Task: estimate the r²SCAN+U result for ZnCo₇B₁₆O₃₂ (C2).
Answer: total magnetic moment 3.00 μB per formula unit

Q: What does DFT (PBE) give for CrCs<sub>2</sub>I<sub>2</sub>Cl<sub>2</sub> (Cmce, orthorhombic)?
A: The total magnetic moment is 4.00 μB per formula unit.

Task: estimate the r2SCAN meta-GGA result for Sc2CrHfS6 (R3).
Answer: total magnetic moment 0.00 μB per formula unit

Task: estimate the r2SCAN meta-GGA result for Cr<sub>3</sub>S<sub>4</sub> (P6<sub>3</sub>/m, hexagonal).
Answer: total magnetic moment 0.00 μB per formula unit

Q: What does DFT (PBEsol) give for PtY (P6<sub>3</sub>/mmc, hexagonal)?
A: The total magnetic moment is 0.00 μB per formula unit.

Q: What does r2SCAN meta-GGA give for GaNiPtRh (F-43m, cubic) (remark: another spin order may be lower)?
A: The total magnetic moment is 1.16 μB per formula unit.

Task: estimate the r²SCAN+rVV10 result for Al<sub>3</sub>Zr<sub>3</sub>C<sub>5</sub> (P6<sub>3</sub>/mmc, hexagonal).
Answer: total magnetic moment 0.00 μB per formula unit

Q: What does r²SCAN+U give for ZnCuRaF<sub>7</sub> (P2<sub>1</sub>/c, monoclinic)?
A: The total magnetic moment is 0.00 μB per formula unit.

Task: estimate the rVV10 result for L12 Pd<sub>3</sub>Cr (Pm-3m, cubic) (remark: not the ground state).
Answer: total magnetic moment 2.74 μB per formula unit

Task: estimate the r²SCAN+rVV10 result for FeN (P6<sub>3</sub>/mmc, hexagonal) (remark: other calculations of this phase find no net moment).
Answer: total magnetic moment 1.84 μB per formula unit

Q: What does r2SCAN meta-GGA give for pyrochlore Hf<sub>2</sub>Y<sub>2</sub>O<sub>7</sub> (Fd-3m, cubic)?
A: The total magnetic moment is 0.00 μB per formula unit.

Task: estimate the r2SCAN meta-GGA result for FeNaO<sub>6</sub>I (P312, trigonal).
Answer: total magnetic moment 2.00 μB per formula unit

Task: estimate the DFT (PBEsol) result for K<sub>6</sub>Si<sub>2</sub>O<sub>7</sub> (R-3, rhombohedral).
Answer: total magnetic moment 0.00 μB per formula unit

Q: What does r2SCAN meta-GGA give for AlPdMnTi (F-43m, cubic)?
A: The total magnetic moment is 0.00 μB per formula unit.

Task: estimate the r2SCAN meta-GGA result for ScCdAsSe (P3m1).
Answer: total magnetic moment 0.00 μB per formula unit

Q: What does r2SCAN meta-GGA give for CoYbC<sub>2</sub> (Amm2, orthorhombic)?
A: The total magnetic moment is 0.9 μB per formula unit.